Calculated properties

SnSi2Ge3 (P3m1) / PBEsol / conventional cell volume (6 atoms): 142.1 Å³
cubic SrTiO3 / r2SCAN / conventional cell volume: 59.98 Å³ / number of atoms in the cell: 5
antiperovskite Sm3AlC / r2SCAN / conventional cell volume (Z = 1): 126.0 Å³ / volume per atom: 25.19 Å³
Hg6SeTe5 (P3m1) / PET-OMat-S (machine-learned potential) / conventional cell volume (Z = 1): 431.6 Å³